Simulation summary

PET-OMat-S (machine-learned potential) gives Ag1 Al4 Ni2 Ru1 in P4/mmm a cell volume V (Z = 1) of 107.8 Å³.
r2SCAN+D3(BJ) gives C5H4N2O2 in P21/m a cell volume V (Z = 2) of 247.3 Å³.
r2SCAN gives CuSc3O6 in Pbam a cell volume V of 228.0 Å³ and a number of formula units Z of 2.
SevenNet-0 (machine-learned potential) predicts that F6 K1 Nb1 in Fm-3m has a cell volume V of 793.9 Å³, a number of formula units Z of 4 and a volume per atom of 24.81 Å³.